lithium fluoride LiF in Amm2; r2SCAN+rVV10; net magnetic moment 0.00 μB/formula unit
Cs2Ag2IBr3 in Amm2; r2SCAN+rVV10; net magnetic moment 0.00 μB/formula unit
Nb5Mo4Fe in P4/mmm; r²SCAN; net magnetic moment 1.04 μB/formula unit
intermetallic LaZnGa3 in I4mm; r²SCAN; net magnetic moment 0.00 μB/formula unit